Simulation summary

r²SCAN with the gap of HSE06, with independent particles predicts that brookite TiO₂ (Pbca) has a film's extinction coefficient k at 532 nm of 0.00 and a film's refractive index n at 532 nm of 2.48.